DFT results

Task: estimate the r²SCAN shifted to the HSE06 gap result for As₄Fe (C222₁, orthorhombic).
Answer: long-wavelength refractive index 4.24, electronic contribution to the dielectric constant 18.0, refractive index at a wavelength of 589 nm 5.47, optical birefringence (λ → ∞) 0.053, birefringence at 589 nm 0.496 and energy at which direct absorption first reaches 1 per micrometre 1.65 eV

Task: estimate the r2SCAN result for Ga₆LaMg₂ (Immm, orthorhombic).
Answer: gallium 4p occupation number per atom 2.4 and band center ε_4p − EF of occupied Ga states -3.11 eV

Task: estimate the r²SCAN+U result for Cr₃O₁₆RuSr₈ (I422, tetragonal).
Answer: effective hole mass parallel to the ab plane 1.6 m₀

Task: estimate the PBEsol result for Pd2AuAgSn4 (P-3m1).
Answer: volume per atom 21.0 Å³ per atom

Q: What does r²SCAN+rVV10 give for CsCaInCl6 (P312)?
A: The chlorine electric field gradient (Vzz) is 10.4 ×10²¹ V/m², the EFG asymmetry parameter η at the Cl site is 0.38, the Cl NQCC (absolute value) is 20.6 MHz and the frequency of the uppermost Cl NQR line is 10.6 MHz.

Q: What does r2SCAN give for Ge₂O₄Sn (P4₂/mbc, tetragonal) (at 300 kelvin)?
A: The median mean free path of heat-carrying phonons is 110 nm, the median heat-carrier speed is 2.7 km/s and the median lifetime of heat-carrying phonons is 33 ps.

Q: What does r²SCAN+rVV10 give for AsHfMg₂ (P3̄m1, trigonal)?
A: The net magnetization is 0.00 μ_B/atom.

Q: What does r2SCAN give for CCl₂Eu₂N₂ (C2/m, monoclinic) (at 600 kelvin)?
A: The κL along a is 2.2 W/mK, the lattice thermal conductivity along the b axis is 1.8 W/mK and the κL along c is 1.4 W/mK.